NaCo₂As₂ [I4/mmm, no. 139] by r2SCAN => phonon-limited resistivity at 300 K along the best direction in r2SCAN 26.26 μΩ cm, ratio of the highest to the lowest resistivity by direction in r2SCAN 2.69, phonon-limited resistivity at 77 K by Ziman's formula in r2SCAN 5.59 μΩ cm, rise of the phonon-limited resistivity with temperature at 300 K in r2SCAN 0.36 % per K, Drude lifetime of the electrons at 300 K in r2SCAN 12.8 fs, plasma energy in r2SCAN 3.39 eV
LiPt₂Be [P4/mmm, no. 123] by r2SCAN => phonon-limited resistivity at 300 K along the best direction in r2SCAN 3.03 μΩ cm, ratio of the highest to the lowest resistivity by direction in r2SCAN 1.06, phonon-limited resistivity at 77 K by Ziman's formula in r2SCAN 0.47 μΩ cm, rise of the phonon-limited resistivity with temperature at 300 K in r2SCAN 0.393 % per K, Drude lifetime of the electrons at 300 K in r2SCAN 27.2 fs, plasma energy in r2SCAN 7.63 eV
ThIrSb [P6₃mc, no. 186] by r2SCAN => phonon-limited resistivity at 300 K along the best direction in r2SCAN 72.71 μΩ cm, ratio of the highest to the lowest resistivity by direction in r2SCAN 1.31, phonon-limited resistivity at 77 K by Ziman's formula in r2SCAN 17.83 μΩ cm, rise of the phonon-limited resistivity with temperature at 300 K in r2SCAN 0.34 % per K, Drude lifetime of the electrons at 300 K in r2SCAN 13.5 fs, plasma energy in r2SCAN 2.14 eV
Ti₂CN [R3̄m, no. 166] by r2SCAN => phonon-limited resistivity at 300 K along the best direction in r2SCAN 12.73 μΩ cm, ratio of the highest to the lowest resistivity by direction in r2SCAN 1.06, phonon-limited resistivity at 77 K by Ziman's formula in r2SCAN 0.59 μΩ cm, rise of the phonon-limited resistivity with temperature at 300 K 0.50 % per K, Drude lifetime of the electrons at 300 K in r2SCAN 9.4 fs, plasma energy in r2SCAN 6.33 eV
LiSr₂PdH₅ [Pmmm, no. 47] by r2SCAN => phonon-limited resistivity at 300 K along the best direction in r2SCAN 37.80 μΩ cm, ratio of the highest to the lowest resistivity by direction in r2SCAN 3.71, phonon-limited resistivity at 77 K by Ziman's formula in r2SCAN 4.23 μΩ cm, rise of the phonon-limited resistivity with temperature at 300 K 0.539 % per K, Drude lifetime of the electrons at 300 K in r2SCAN 9.6 fs, plasma energy in r2SCAN 3.08 eV
WAl5 [R-3c] by r2SCAN => phonon-limited resistivity at 300 K along the best direction in r2SCAN 18.00 μΩ cm, ratio of the highest to the lowest resistivity by direction in r2SCAN 1.11, phonon-limited resistivity at 77 K by Ziman's formula in r2SCAN 1.95 μΩ cm, rise of the phonon-limited resistivity with temperature at 300 K in r2SCAN 0.401 % per K, Drude lifetime of the electrons at 300 K in r2SCAN 15.8 fs, plasma energy in r2SCAN 4.07 eV
Heusler Cu₂HfAl [Fm3̄m, no. 225] by r2SCAN => phonon-limited resistivity at 300 K along the best direction in r2SCAN 12.84 μΩ cm, ratio of the highest to the lowest resistivity by direction in r2SCAN 1, phonon-limited resistivity at 77 K by Ziman's formula in r2SCAN 2.42 μΩ cm, rise of the phonon-limited resistivity with temperature at 300 K in r2SCAN 0.353 % per K, Drude lifetime of the electrons at 300 K in r2SCAN 11.2 fs, plasma energy in r2SCAN 5.83 eV
inverse perovskite Sc₃InN by r2SCAN => phonon-limited resistivity at 300 K along the best direction in r2SCAN 21.50 μΩ cm, ratio of the highest to the lowest resistivity by direction in r2SCAN 1, phonon-limited resistivity at 77 K by Ziman's formula in r2SCAN 1.61 μΩ cm, rise of the phonon-limited resistivity with temperature at 300 K in r2SCAN 0.42 % per K, Drude lifetime of the electrons at 300 K in r2SCAN 25.8 fs, plasma energy in r2SCAN 2.97 eV